First-principles data

cubic Mn-I boracite (Mn3B7O13I)
functional: r2SCAN+U
rms displacement along one axis at 298 K (Mn): 0.095 Å
rms displacement along one axis at 298 K (B): 0.067 Å
rms displacement along one axis at 298 K (O): 0.066 Å
rms displacement along one axis at 298 K (I): 0.090 Å

manganese palladium oxide (MnPdO4) [C2/m]
functional: r2SCAN+U+rVV10
rms displacement along one axis at 298 K (Mn): 0.073 Å
rms displacement along one axis at 298 K (Pd): 0.070 Å
rms displacement along one axis at 298 K (O): 0.082 Å

As1 O4 Sm1 [I4_1/a]
functional: DFT-r2SCAN
rms displacement along one axis at 298 K (Sm): 0.064 Å
rms displacement along one axis at 298 K (As): 0.058 Å
rms displacement along one axis at 298 K (O): 0.080 Å

B1 Ba1 Bi1 O4 [C2/m]
functional: DFT-r2SCAN
rms displacement along one axis at 298 K (Ba): 0.099 Å
rms displacement along one axis at 298 K (Bi): 0.095 Å
rms displacement along one axis at 298 K (B): 0.097 Å
rms displacement along one axis at 298 K (O): 0.117 Å

SrSb2F12 [P-1]
functional: r2SCAN+rVV10
rms displacement along one axis at 298 K (Sr): 0.124 Å
rms displacement along one axis at 298 K (Sb): 0.099 Å
rms displacement along one axis at 298 K (F): 0.134 Å

scheelite-type UGeO4
functional: r2SCAN+U
rms displacement along one axis at 298 K (U): 0.061 Å
rms displacement along one axis at 298 K (Ge): 0.061 Å
rms displacement along one axis at 298 K (O): 0.080 Å

yttrium silicide (Y5Si4) [P2_1/c]
functional: DFT-r2SCAN
rms displacement along one axis at 298 K (Y): 0.083 Å
rms displacement along one axis at 298 K (Si): 0.087 Å

TiFeAl2 [F-43m]
functional: DFT-r2SCAN
rms displacement along one axis at 298 K (Ti): 0.072 Å
rms displacement along one axis at 298 K (Fe): 0.077 Å
rms displacement along one axis at 298 K (Al): 0.082 Å

rubidium manganese phosphide (RbMnP) [P4/nmm]
functional: r2SCAN+rVV10
rms displacement along one axis at 298 K (Rb): 0.123 Å
rms displacement along one axis at 298 K (Mn): 0.097 Å
rms displacement along one axis at 298 K (P): 0.098 Å

Cr [Im-3m]
functional: DFT-r2SCAN
rms displacement along one axis at 298 K (Cr): 0.059 Å

I1 La1 O1 [P4/nmm]
functional: r2SCAN+rVV10
rms displacement along one axis at 298 K (La): 0.085 Å
rms displacement along one axis at 298 K (O): 0.094 Å
rms displacement along one axis at 298 K (I): 0.113 Å

lutetium tungsten oxide (Lu6WO12) [R-3]
functional: DFT-r2SCAN
rms displacement along one axis at 298 K (Lu): 0.067 Å
rms displacement along one axis at 298 K (W): 0.055 Å
rms displacement along one axis at 298 K (O): 0.079 Å

Tb2Ni2Al intermetallic [Immm]
functional: DFT-r2SCAN
rms displacement along one axis at 298 K (Tb): 0.090 Å
rms displacement along one axis at 298 K (Ni): 0.098 Å
rms displacement along one axis at 298 K (Al): 0.086 Å

Magnéli phase V5O9
functional: r2SCAN+U
rms displacement along one axis at 298 K (V): 0.063 Å
rms displacement along one axis at 298 K (O): 0.074 Å

zinc indium gallium oxide (Zn3InGaO6) [R3m]
functional: DFT-r2SCAN
rms displacement along one axis at 298 K (Zn): 0.081 Å
rms displacement along one axis at 298 K (In): 0.068 Å
rms displacement along one axis at 298 K (Ga): 0.066 Å
rms displacement along one axis at 298 K (O): 0.077 Å

Fe5SiB2 [I4/mcm]
functional: DFT-r2SCAN
rms displacement along one axis at 298 K (Fe): 0.062 Å
rms displacement along one axis at 298 K (Si): 0.061 Å
rms displacement along one axis at 298 K (B): 0.068 Å

C40 TiSi2
functional: DFT-r2SCAN
rms displacement along one axis at 298 K (Ti): 0.055 Å
rms displacement along one axis at 298 K (Si): 0.070 Å

barium nickel carbide (BaNiC2) [Amm2]
functional: DFT-r2SCAN
rms displacement along one axis at 298 K (Ba): 0.084 Å
rms displacement along one axis at 298 K (Ni): 0.074 Å
rms displacement along one axis at 298 K (C): 0.082 Å

DyMnO3 [Pnma]
functional: r2SCAN+U
rms displacement along one axis at 298 K (Dy): 0.066 Å
rms displacement along one axis at 298 K (Mn): 0.062 Å
rms displacement along one axis at 298 K (O): 0.075 Å

Co1 La1 O6 Se1 [P312]
functional: r2SCAN+U
rms displacement along one axis at 298 K (La): 0.076 Å
rms displacement along one axis at 298 K (Co): 0.060 Å
rms displacement along one axis at 298 K (Se): 0.058 Å
rms displacement along one axis at 298 K (O): 0.081 Å

La3Al5O12 [Ia-3d]
functional: DFT-r2SCAN
rms displacement along one axis at 298 K (La): 0.062 Å
rms displacement along one axis at 298 K (Al): 0.061 Å
rms displacement along one axis at 298 K (O): 0.070 Å

magnesium telluride (Mg2Te3) [C2/c]
functional: r2SCAN+rVV10
rms displacement along one axis at 298 K (Mg): 0.147 Å
rms displacement along one axis at 298 K (Te): 0.125 Å

rocksalt CaS
functional: DFT-r2SCAN
rms displacement along one axis at 298 K (Ca): 0.089 Å
rms displacement along one axis at 298 K (S): 0.086 Å

gold indium selenide (AuInSe2) [I-42m]
functional: r2SCAN+rVV10
rms displacement along one axis at 298 K (Au): 0.152 Å
rms displacement along one axis at 298 K (In): 0.157 Å
rms displacement along one axis at 298 K (Se): 0.150 Å

AuAl intermetallic [Pnma]
functional: DFT-r2SCAN
rms displacement along one axis at 298 K (Au): 0.096 Å
rms displacement along one axis at 298 K (Al): 0.098 Å